GeSi7C8 (P-4m2) by GFN1-xTB (tight binding) → frequency of the lowest Γ-point optical mode (negative values denote imaginary frequencies) 118.5 1/cm
CrPd4Au (C2/m) by r²SCAN with spin–orbit coupling → magnetocrystalline anisotropy K 1.29 MJ/m³, E_MAE 0.73 meV per magnetic atom
FeGeSbO6 (P4_2nm) by r²SCAN+U → E(VB) − E(VB−1) in the spin channel of the valence-band maximum 0.26 eV
Sr2Zn4GaSi3 (P-4m2) by r²SCAN (remark: metallic, and in good metals electrons carry most of the heat) → K/μ 1.94, longitudinal speed of sound 4.81 km/s, transverse wave speed cT 2.66 km/s, mean sound velocity vm 2.96 km/s, Debye temp. 329 K, κ_min 0.78 W/(m·K)
FeIr7 (Fm-3m) by r²SCAN+rVV10 (remark: not the ground state) → DOS near EF (about ±0.2 eV) 0.758 states/eV per atom, spin polarisation of the electronic states near the Fermi level 2.74 %, highest spin magnetic moment among all atomic sites 3.478 Bohr magnetons
Ba3NiRuSbO9 (P-3m1) by r²SCAN+U → energy above the convex hull 0.0 meV per atom, crystal density 6.66 g/cm^3, formation energy with SOC -2.252 eV/atom
NiTaO4 (I4_1md), calculated at 300 K by r²SCAN+U → a-axis phonon thermal conductivity κph 7.6 W/(m·K), lattice contribution to the b-axis thermal conductivity 7.6 W/(m·K), phonon thermal conductivity parallel to c 9.9 W/(m·K)
MgIr2Si2 (P4/nmm) by r²SCAN → compression modulus 182 GPa
TiV5Mo2 (I4/mmm) by PBEsol → DOS near EF (about ±0.2 eV) 1.542 states/eV per atom
Li5BiO5 (C2/m) by PBEsol+D3(BJ) → calculated band-gap energy 1.88 eV
Cd3Ga2Te6 (C2), (1 1 -1) surface by r²SCAN+rVV10 → surface formation energy 0.46 J/m^2
Y2PdPt (P2_1/m) by r²SCAN → resistivity × MFP, worst axis 23.5 ×10⁻¹⁶ Ω m²
C6H18Cl3InO3S3 (P-1) by r²SCAN+rVV10 → energy spacing of the two uppermost valence bands 0.00 eV
Hf2Fe3Al (P63/mmc) by r²SCAN → dNN(Fe–Fe) 2.43 Å, Fe–Al nearest-neighbor distance 2.53 Å, Hf–Fe nearest-neighbor distance 2.93 Å
BaMg2Ga6 (Immm) by r²SCAN → average volume per atom 22.0 Å³/atom
Ca6IrAu2 (P2_1/c) by r²SCAN → Ca 3d partial density of states at the Fermi level per eV per Ca atom 0.33, Ir 5d partial density of states at the Fermi level per eV per Ir atom 0.12, Au 5d partial density of states at the Fermi level per eV per Au atom 0.024
BaCu2O2 (I4_1/amd), electrons in the conduction band by HSE06 with spin–orbit coupling → Seebeck coefficient α for a doping density of 1e+18/cm³ at 300 K -381 μV/K, Seebeck coefficient α for a doping density of 1e+19/cm³ at 300 K -192 μV/K, Seebeck coefficient α for a doping density of 1e+20/cm³ at 300 K -59 μV/K
wurtzite AlN (P63mc), Ti on Al's site next to Zr on Al's site by PBE0 → (+2/+1) charge transition level above the VBM 3.19 eV, (+1/0) charge transition level above the VBM 4.47 eV, (0/−1) charge transition level above the VBM 5.11 eV, (−1/−2) charge transition level above the VBM 5.90 eV
R-3 CaPtF6(01-12) on P63/mmc MoSe2(0001) by r²SCAN+rVV10 → ideal work of separation (W_sep) 0.27 J/m^2, shortest interatomic distance across the interface 3.00 Å, interfacial dipole energy 0.24 eV
K2BrCl (P-6m2) by r²SCAN+D4 → average volume per atom 41.4 Å³/atom
CaMg3(CO3)4 (R32), Cl on the O site, 9e Wyckoff site, (x, y, z) = (0.86, 0, 0.5) by HSE06 → (+1/0) charge transition level above the VBM 4.50 eV, (+1/0) charge transition level below the CBM 2.54 eV, (0/−1) charge transition level above the VBM 4.60 eV, (0/−1) charge transition level below the CBM 2.44 eV
BiIn3S4 (Cc), Bi vacancy by HSE06 (remark: further charges may be stable) → (+1/−1) charge transition level above the VBM 1.03 eV, (+1/−1) charge transition level below the CBM 0.17 eV
SrAl2S4 (I422), +1.6% biaxial strain in the (110) plane, other dimensions held by PBEsol → frequency of the lowest Γ-point optical mode (negative values denote imaginary frequencies) 61.13 1/cm, orientationally averaged electronic relative permittivity εr,∞ 4.757, orientationally averaged refractive index in the long-wavelength limit 2.181
Sc2Mo (P4/nmm) by r²SCAN → magnetic polarization J 0.11 T, P(EF) -23 %
BaCo2B2 (I4/mmm) by r²SCAN → L* value 68, a* value 2, CIE b* 2, chroma C* 2
BaSrYCu4O8 (Amm2) by r²SCAN → intraband plasma frequency 2.35 eV, Fermi velocity vF (rms) 4.19 ×10⁵ m/s, ρ0 × λ 39.2 ×10⁻¹⁶ Ω m², ωp,min 0.59 eV, max. plasma freq. 3.87 eV, product of bulk resistivity and mean free path (ρ0λ) along the optimal axis 14.9 ×10⁻¹⁶ Ω m²
La2NiCoO6 (R-3) by r²SCAN+U → rms atomic displacement of lanthanum per Cartesian direction at 298 K 0.072 Å, rms atomic displacement of nickel per Cartesian direction at 298 K 0.060 Å, rms atomic displacement of cobalt per Cartesian direction at 298 K 0.054 Å, rms atomic displacement of oxygen per Cartesian direction at 298 K 0.089 Å
CrB4(001) with a ScPt(110) overlayer by r²SCAN+rVV10 → ideal work of separation (W_sep) 3.50 J/m^2, shortest interatomic distance across the interface 2.27 Å, Φ(ScPt) − Φ(CrB4) -1.14 eV
LaMgAg4 (F-43m) by r²SCAN → imaginary dielectric function ε2 (interband only) at 0.5 eV 65, imaginary dielectric function ε2 (interband only) at 0.75 eV 61, imaginary dielectric function ε2 (interband only) at 1 eV 33, imaginary dielectric function ε2 (interband only) at 1.25 eV 34, imaginary dielectric function ε2 (interband only) at 1.5 eV 29, imaginary dielectric function ε2 (interband only) at 2 eV 14
ScMg2Ag (Cmcm) by r²SCAN → reflection dip wavelength λ_dip 420 nm, reflectance at the local minimum of the reflection spectrum 43 %
CeAgSn (P63mc) by r²SCAN → zz component of the Ag electric-field-gradient tensor in its principal axis system 4.60 ×10²¹ V/m², quadrupole asymmetry parameter for silver 0.00, zz component of the Sn electric-field-gradient tensor in its principal axis system 4.57 ×10²¹ V/m², quadrupole asymmetry parameter for tin 0.02
defect chalcopyrite CdAl2Te4 (I-4), Si on Al's site, site 2b at 0 0 0.5 by DD-RSH-CAM → (+1/0) charge transition level above the VBM 1.97 eV, (+1/0) charge transition level below the CBM 0.92 eV, (0/−1) charge transition level above the VBM 2.12 eV, (0/−1) charge transition level below the CBM 0.77 eV